{"formula": "M-SbOF", "xc": "r2SCAN and r2SCAN+rVV10", "highest polar LO phonon frequency [cm^-1]": 697}
{"formula": "GdCrTeO₆", "sg": "P3̄1c", "xc": "r2SCAN+U and HSE06", "highest polar LO phonon frequency [cm^-1]": 744}
{"formula": "Zn₂SiO₄", "sg": "I4̄2m", "xc": "r²SCAN", "highest polar LO phonon frequency [cm^-1]": 1000}
{"formula": "Mg2VO3", "sg": "Immm", "xc": "r2SCAN+U and HSE06", "highest polar LO phonon frequency [cm^-1]": 702}
{"formula": "DySCl", "sg": "P2₁/c", "xc": "r²SCAN", "highest polar LO phonon frequency [cm^-1]": 352}
{"formula": "SrMg₂BiSb", "sg": "P3m1", "xc": "r2SCAN and r2SCAN+rVV10", "highest polar LO phonon frequency [cm^-1]": 257}
{"formula": "Ba₃(BO₃)₂", "sg": "R3̄c", "xc": "r²SCAN", "highest polar LO phonon frequency [cm^-1]": 1292}
{"formula": "clinopyroxene NaCrGe₂O₆", "xc": "r2SCAN+U and HSE06", "highest polar LO phonon frequency [cm^-1]": 954}
{"formula": "Nb₂Ir₂GaSb", "sg": "I4̄2d", "xc": "r²SCAN", "highest polar LO phonon frequency [cm^-1]": 263}
{"formula": "Zn₃BeO₄", "sg": "I4̄2m", "xc": "r²SCAN", "highest polar LO phonon frequency [cm^-1]": 789}
{"formula": "Sc₂GeS₄", "sg": "Pnma", "xc": "r²SCAN", "highest polar LO phonon frequency [cm^-1]": 387}
{"formula": "Cr₄SiSe₈", "sg": "F4̄3m", "xc": "r2SCAN and PBEsol+U", "highest polar LO phonon frequency [cm^-1]": 370}
{"formula": "SrBi₂O₄", "sg": "I4₁", "xc": "r²SCAN", "highest polar LO phonon frequency [cm^-1]": 567}
{"formula": "AgInTeSe", "sg": "I2₁2₁2₁", "xc": "r2SCAN and r2SCAN+rVV10", "highest polar LO phonon frequency [cm^-1]": 211}
{"formula": "Cd₂Zn₂Te₃Se", "sg": "C2", "xc": "r2SCAN and r2SCAN+rVV10", "highest polar LO phonon frequency [cm^-1]": 219}
{"formula": "Tb₃WO₆(BO₃)", "sg": "P6₃", "xc": "r²SCAN", "highest polar LO phonon frequency [cm^-1]": 1379}